DFT results

| Crystal | Space group | Case | Functional | Remark | Result |
|---|---|---|---|---|---|
| magnesium iridium germanide (Mg₂IrGe₂) | C2/m, no. 12 | 193Ir Mössbauer effect | r2SCAN meta-GGA | - | isomer shift against Ir metal (Ir) 0.51 mm/s |
| yttrium ruthenium oxide (YRuO₄) | P2₁/c, no. 14 | (001) face, 3.6 Å film | HISS+SOC | doubtful: it includes the strain energy of another functional's geometry | surface energy 0.94 J/m2 |